Calculated properties

Calculations on CuInSnSe4 (I-4) with r2SCAN+rVV10 and r2SCAN yield a single-crystal elastic constant C16 of 1.1 GPa.

Calculations on CrSb3P6O24 (R3, #146) with r2SCAN+U yield a m* of holes parallel to the (001) plane of 37 mₑ.

Calculations on Al4OsLa (Pmma, #51) with PBEsol yield a volume per atom of 19.0 A^3/atom.

With r2SCAN, we obtain for YLa3O6 (Ia-3, #206) (600 K) a size of cubic forces relative to harmonic forces in per cent for classical thermal motion of 21, a four-phonon percentage of the total scattering rate of heat-carrying phonons of 5 and a coherence contribution to lattice thermal conductivity in percent of 21.

Calculations on SmAlH6 (R-3m) with PET-OMat-S (machine-learned potential) yield a volume per atom of 9.0 A^3/atom.

With r2SCAN, we obtain for AgCdS2O8 (C2/m, #12) a net magnetic moment μ of 0.00 μB per atom.

Calculations on the Co_In defect in Al2InP3 (Cc, #9) with r2SCAN with HSE06 band edges yield a ZPL of the conduction-band-to-defect transition (initial charge state 0) of 1.57 eV, a lattice reorganization energy λ (e⁻ capture, initial q = 0) of 0.15 eV, an average phonon energy for electron capture in charge state 0 of 39 meV, a HR factor S, lower limit (e⁻ capture, charge state 0) of 3.8, a classical barrier height Eb for radiationless electron capture at defect charge 0 of 3.34 eV and a photoluminescence peak energy for radiative recombination of a conduction-band electron with the defect in charge state 0 of 1.42 eV.

With r2SCAN, we obtain for Ga2Zn4Ti3 (C2/m, #12) an interband contribution to ε2 at 3 eV of 12 and an interband contribution to ε2 at 5 eV of 22.